* Nb2CuSi2 (#127), element: Cu: r2SCAN, harmonic, at constant volume lattice specific heat at 298 K in the harmonic approximation (r2SCAN) 110.5 J/(mol K)
* NiPtAs4 (P21/c): DFT-r2SCAN hull distance 24 meV/atom, cohesive energy Ec 4.05 eV atom⁻¹, DOS at the Fermi level 0.10 per eV per atom, unrenormalized Sommerfeld coefficient γ0 1.38 mJ/(mol K²), density ρ 9.00 g/cc, DFT+SOC formation energy -0.411 eV atom⁻¹
* Cu3Sn4 (#12): DFT-r2SCAN hull distance 78 meV/atom, cohesive energy Ec 3.45 eV atom⁻¹, DOS at the Fermi level 0.33 per eV per atom, unrenormalized Sommerfeld coefficient γ0 5.46 mJ/(mol K²), density ρ 8.02 g/cc, DFT+SOC formation energy 0.081 eV atom⁻¹
* zircon-type terbium(III) arsenate (TbAsO4): DFT-r2SCAN vibrational contribution to the entropy at 50 K 7.2 J/(mol K), vibrational contribution to the entropy at 100 K 30.6 J/(mol K), vibrational contribution to the entropy at 200 K 78.6 J/(mol K), vibrational contribution to the entropy at 298 K 118.8 J/(mol K), vibrational contribution to the entropy at 600 K 205.8 J/(mol K), vibrational contribution to the entropy at 1000 K 277.8 J/(mol K)
* chalcopyrite MgSiSb2: PET-OMAD-S (machine-learned potential) lowest zone-center optical phonon frequency (negative if imaginary) 37.08 cm^-1, mean coefficient of linear thermal expansion at T = 300 K 2.366 ppm/K, Grüneisen parameter at 300 K 0.250, Cp(300 K) 91.92 J/(mol K), entropy at 298.15 K 144.52 J/(mol K)
* BaSr4Au2O8 (#139): DFT-r2SCAN CV at 50 K 81 J/(mol K), CV at 100 K 172 J/(mol K), CV at 200 K 273 J/(mol K), CV at 298 K 318 J/(mol K), CV at 600 K 358 J/(mol K), CV at 1000 K 368 J/(mol K)
* Y2RuGa3 (#194): DFT-r2SCAN hull distance 0.0 meV/atom, cohesive energy Ec 4.55 eV atom⁻¹, DOS at the Fermi level 0.37 per eV per atom, unrenormalized Sommerfeld coefficient γ0 5.22 mJ/(mol K²), density ρ 7.28 g/cc
* BiI2Br (C2/m): r2SCAN+rVV10 vibrational contribution to the entropy at 50 K 58.0 J/(mol K), vibrational contribution to the entropy at 100 K 112.4 J/(mol K), vibrational contribution to the entropy at 200 K 176.8 J/(mol K), vibrational contribution to the entropy at 298 K 216.0 J/(mol K), vibrational contribution to the entropy at 600 K 285.2 J/(mol K), vibrational contribution to the entropy at 1000 K 336.0 J/(mol K)
* Co3Si (#194), +3% uniaxial strain along [1-100]: PBEsol+DMFT coefficient of the T-linear term in the electronic heat capacity 20.844 mJ/(mol K²)
* Y2Pt4CuAl3 (#115): DFT-r2SCAN hull distance 53 meV/atom, cohesive energy Ec 5.64 eV atom⁻¹, DOS at the Fermi level 0.42 per eV per atom, unrenormalized Sommerfeld coefficient γ0 9.9 mJ/(mol K²), density ρ 10.22 g/cc, DFT+SOC formation energy -1.064 eV atom⁻¹
* TiV2Ir5 (#55): DFT-r2SCAN hull distance 85 meV/atom, cohesive energy Ec 6.81 eV atom⁻¹, DOS at the Fermi level 0.68 per eV per atom, unrenormalized Sommerfeld coefficient γ0 12.88 mJ/(mol K²), density ρ 16.31 g/cc, DFT+SOC formation energy -0.607 eV atom⁻¹
* PdAuO2 (#10): PBEsol+DMFT coefficient of the T-linear term in the electronic heat capacity 2.848 mJ/(mol K²)
* BiSn3Te4 (R-3m): r2SCAN+rVV10 hull distance 69 meV/atom, cohesive energy Ec 3.07 eV atom⁻¹, DOS at the Fermi level 0.53 per eV per atom, unrenormalized Sommerfeld coefficient γ0 10.08 mJ/(mol K²), density ρ 7.01 g/cc, DFT+SOC formation energy -0.203 eV atom⁻¹
* NiSn with 5/10 of the Ni sublattice occupied by Cu and 4/10 of the Sn sublattice by Ga: DFT-r2SCAN (remark: it fails the test of stability) ΔV/V on formation from the elements -7.63 %, ΔfH -0.1358 eV/atom, energy above the convex hull of competing phases 0.0893 eV/atom
* Sc3As2 (Pnma): DFT-r2SCAN CV at 50 K 25.5 J/(mol K), CV at 100 K 72.0 J/(mol K), CV at 200 K 107.0 J/(mol K), CV at 298 K 116.0 J/(mol K), CV at 600 K 122.5 J/(mol K), CV at 1000 K 124.0 J/(mol K)
* In3AlSb4 (#215): r2SCAN+rVV10 vibrational contribution to the entropy at 50 K 60.0 J/(mol K), vibrational contribution to the entropy at 100 K 138.4 J/(mol K), vibrational contribution to the entropy at 200 K 252.0 J/(mol K), vibrational contribution to the entropy at 298 K 326.4 J/(mol K), vibrational contribution to the entropy at 600 K 462.4 J/(mol K), vibrational contribution to the entropy at 1000 K 564.0 J/(mol K)